DFT results

According to r²SCAN+rVV10, tetragonal K5Sb2Br (space group I4/mcm) has a V/N of 36.8 Å3/atom.

At the optB86b-vdW level, hexagonal KSnAs (space group P6_3mc) shows a volumetric mass density of 4.11 g/cm³.

At the r²SCAN+rVV10 level, monoclinic CaSnSb2Br4 (space group P2_1/m) shows an electron density-of-states effective mass of 0.74 m_e, a minimum directional electron effective mass of 0.22 m_e, a largest principal value of the conduction-band effective mass tensor of 11.88 m_e, a CB to CB+1 separation ΔE at the CBM k-point of 0.21 eV, a DOS effective mass md* for holes of 3.35 m_e and a minimum eigenvalue of the hole effective-mass tensor of 2.77 m_e.

According to GGA-PBEsol, rhombohedral Rb2Zn3Ga3As6 (space group R32) has a net spin moment of 0.00 Bohr magnetons per atom.

According to GGA-PBEsol, RbInSe2 (space group R-3m) has an effective mass of electrons of 0.13 m_e.

At the HSE level, monoclinic K3PdF5 (space group C2/m) shows a calculated bandgap energy of 3.65 eV.

At the r²SCAN+U level, Li2Fe(SO4)2 (space group P-3) (remark: the magnetic order is undecided) shows a net spin moment of 0.31 Bohr magnetons per atom.

At the r²SCAN+rVV10 level, Pb3LaO4Cl (space group I4mm) shows a formation energy of -2.02 eV/atom.